Calculated properties

Calculations on monoclinic BrCdS2Sb [#12] with r2SCAN meta-GGA yield an elastic modulus c11 of 52.0 GPa, an elastic modulus c12 of 25.7 GPa, an elastic modulus c13 of 16.4 GPa, an elastic modulus c22 of 87.3 GPa, an elastic modulus c23 of 25.0 GPa and an elastic modulus c33 of 41.0 GPa.